Simulation summary

Task: estimate the r²SCAN+rVV10 result for YLuBa3S6 in R-3c.
Answer: me* in the ab plane 5.3 m_e and c-axis electron effective mass 0.39 m_e

Task: estimate the r²SCAN result for PdLa3Si3 in Imm2.
Answer: ΔEf -0.87 eV/atom

Q: What does r²SCAN give for K4MgH6 in P4/mnc?
A: The me* in the ab plane is 0.55 m_e and the c-axis electron effective mass is 0.49 m_e.

Q: What does r²SCAN give for SnSr2Ba2GeS8 in Pm?
A: The V/N is 27.8 Å3/atom.

Task: estimate the r²SCAN result for SrCaSc2O5 in P21.
Answer: total magnetic moment per atom 0.00 μB/atom

Q: What does r²SCAN with HSE06 band edges give for nitrogen replacing oxygen in Pd3CaBa2O6 in Fmmm (lattice site 16m, reduced coordinates (0, 0.12, 0.19))?
A: The photoluminescence linewidth at room temperature for recombination of a conduction-band electron with the defect in charge state 0 is 0.44 eV.

Q: What does r²SCAN give for ReBaH9 in P63/mmc?
A: The average Bader volume per Ba atom is 26.0 Å3, the average Bader volume per Re atom is 13.5 Å3 and the average Bader volume per H atom is 8.2 Å3.

Q: What does r²SCAN+rVV10 give for PuCd2K2Te4 in C2/m?
A: The average Bader volume per K atom is 23.5 Å3, the average Bader volume per Cd atom is 22.8 Å3, the average Bader volume per Pu atom is 24.4 Å3 and the average Bader volume per Te atom is 47.9 Å3.

Q: What does PBEsol give for NbTa2N3 in P63/mmc?
A: The wavenumber of the lowest-lying optical phonon at the Brillouin zone centre (negative if imaginary) is 78.21 cm^-1, the basal-plane resistivity due to electron-phonon scattering at room temperature is 16.25 μΩ cm, the c-axis electron-phonon resistivity at room temperature is 22.65 μΩ cm, the dimensionless electron–phonon coupling λel-ph is 0.324 and the 300 K electron mean free path is 10.34 nm.

Task: estimate the r²SCAN+rVV10 with HSE06 band edges result for the InGaO3(11-20) [P63/mmc]/ZnIn2Se4(100) [I-4] interface.
Answer: valence band lineup (InGaO3 measured from ZnIn2Se4) -0.23 eV and conduction band lineup (InGaO3 measured from ZnIn2Se4) 1.26 eV

Q: What does HSE06 give for Ba5Sb2O2 in Cc?
A: The calculated band-gap energy is 1.61 eV.

Q: What does r²SCAN+rVV10 give for InZnAsTe in R3m (600 K)?
A: The frequency below which phonons contribute 50% of κL in 100 nm grains is 46 cm^-1 and the frequency below which phonons contribute 90% of κL in 100 nm grains is 99 cm^-1.

Task: estimate the r²SCAN result for AlPdDy in Pnma.
Answer: EFG Vzz (Pd) 14.8 ×10²¹ V/m², ηQ(Pd) 0.36, absolute value of eQV_zz/h at the palladium nucleus 236 MHz, highest-frequency Pd NQR line 69.1 MHz, EFG Vzz (Al) -1.19 ×10²¹ V/m² and ηQ(Al) 0.62

Task: estimate the r²SCAN result for Mg2MoRh3 in P4/mmm.
Answer: product of resistivity and electron mean free path along the least favourable axis 9.55 ×10⁻¹⁶ Ω m²

Task: estimate the PBEsol+U result for Ce2Ti2O5S2 in I4/mmm (remark: has imaginary modes).
Answer: ε_inf 7.39, refraction index 2.72, birefringence 0.082, reflectance in the transparent region below the gap 0.214, electronic contribution to the polarizability 27.9 Å³ per formula unit and highest polar LO phonon frequency 1004 cm^-1

Task: estimate the r²SCAN+rVV10 result for Te2SeO7 in Pmn21.
Answer: modulus of rigidity 20.4 GPa, elastic modulus (E) 51.2 GPa, negative ratio of transverse to axial strain 0.26, density 4.92 g/cm3, bulk modulus of elasticity 34.3 GPa and elastic anisotropy index Aᵁ 0.76
Measurements on it find a density of 4.82 g/cm³ (directly measured density, not X-ray).